First-principles data

At the GGA-PBE level, zinc-blende zirconium carbide shows a cell volume (Z = 4) of 131.9 Å³ and a volume per atom of 16.49 Å³. At the r2SCAN+U+rVV10 level, Ca4Ti3O10 in Pbca shows a cell volume of 789.5 Å³ and a number of atoms in the cell of 68. According to r2SCAN meta-GGA, L10 NiPt in P4/mmm has a cell volume of 26.24 Å³ and a number of atoms in the cell of 2. According to r2SCAN+U, Fe3GaO6 in Pna21 has a cell volume (40 atoms) of 422.8 Å³ and a volume per atom of 10.57 Å³. At the r2SCAN+rVV10 level, Sb3AsBi12 in R3m shows a cell volume (hexagonal axes) of 1676 Å³, a number of formula units Z of 3 and a volume per atom of 34.92 Å³. At the r2SCAN meta-GGA level, VMoN2 in P-6m2 shows a cell volume (8 atoms) of 74.58 Å³. According to r2SCAN meta-GGA, Sc6Mg5Ag in Cmmm has a cell volume (24 atoms) of 542.4 Å³ and a volume per atom of 22.60 Å³. According to optB88-vdW, Ba2SrLa3Ca6 in I4mm (remark: doubtful: it relaxed to a cell whose proportions differ from the given one's by over 8%) has a cell volume of 991.2 Å³ and a number of atoms in the cell of 24. According to GGA-PBEsol, MnAu4Ag in P4/mmm (remark: not the ground state) has a cell volume of 99.49 Å³ and a number of formula units Z of 1. According to PBE+U, Ba4Sc2Co2O9 in Fmmm has a cell volume of 1115 Å³ and a number of formula units Z of 4. According to r2SCAN meta-GGA, Cs2La4Th2Ge5Se7 in P1 has a cell volume (20 atoms) of 650.0 Å³ and a volume per atom of 32.50 Å³. At the HSEsol level, La4Ti3O12 in R-3 shows a cell volume (hexagonal axes, Z = 3) of 678.3 Å³.